First-principles data

1. Ni₅PdGaTe₂ (I4mm): PBEsol logarithmic mean energy of the phonons that couple 10.4 meV, product of λ and the phonons' mean square energy 52 meV²
2. LuZrPd₂ (Fm-3m): PBEsol logarithmic mean energy of the phonons that couple 7.0 meV, London penetration depth without defects 54 nm, coherence length without defects 111 nm, spread of the superconducting gap over the Fermi surface 35 %, product of λ and the phonons' mean square energy 70 meV²
3. Ac₂PdPt (Amm2): PBEsol logarithmic mean energy of the phonons that couple 7.7 meV, product of λ and the phonons' mean square energy 25 meV²
4. LiZr₂TcIn₂ (P4/mmm): PBEsol logarithmic mean energy of the phonons that couple 12.1 meV, London penetration depth without defects 77 nm, coherence length without defects 48 nm, spread of the superconducting gap over the Fermi surface 52 %, product of λ and the phonons' mean square energy 213 meV², thermodynamic critical field at 0 K 68 mT
5. Zr3NbGa2 (P-3m1): PBEsol logarithmic mean energy of the phonons that couple 15.7 meV, London penetration depth without defects 76 nm, coherence length without defects 56 nm, spread of the superconducting gap over the Fermi surface 49 %, product of λ and the phonons' mean square energy 202 meV²
6. WMoB₂ (Amm2): PBEsol logarithmic mean energy of the phonons that couple 26.8 meV, London penetration depth without defects 36 nm, coherence length without defects 123 nm, spread of the superconducting gap over the Fermi surface 52 %, product of λ and the phonons' mean square energy 841 meV²
7. KSrPd₂H₄ (P4/mmm): PBEsol logarithmic mean energy of the phonons that couple 51.0 meV, product of λ and the phonons' mean square energy 2272 meV²
8. TiTa₂W (F-43m): PBEsol logarithmic mean energy of the phonons that couple 13.6 meV, London penetration depth without defects 36 nm, coherence length without defects 31 nm, spread of the superconducting gap over the Fermi surface 20 %, product of λ and the phonons' mean square energy 291 meV²
9. NaBe₂P₂ (P-3m1): PBEsol logarithmic mean energy of the phonons that couple 11.9 meV, London penetration depth without defects 62 nm, coherence length without defects 152 nm, spread of the superconducting gap over the Fermi surface 35 %, product of λ and the phonons' mean square energy 554 meV²
10. TaNb₂C₃ (P6₃/mmc): PBEsol logarithmic mean energy of the phonons that couple 26.8 meV, London penetration depth without defects 62 nm, coherence length without defects 37 nm, spread of the superconducting gap over the Fermi surface 24 %, product of λ and the phonons' mean square energy 1255 meV²
11. ScZrN₂ (R-3m): PBEsol logarithmic mean energy of the phonons that couple 41.1 meV, London penetration depth without defects 36 nm, coherence length without defects 418 nm, spread of the superconducting gap over the Fermi surface 37 %, product of λ and the phonons' mean square energy 1050 meV²
12. Hf₆CoIn₂ (P-62m): PBEsol logarithmic mean energy of the phonons that couple 9.7 meV, London penetration depth without defects 82 nm, coherence length without defects 34 nm, spread of the superconducting gap over the Fermi surface 53 %, product of λ and the phonons' mean square energy 136 meV²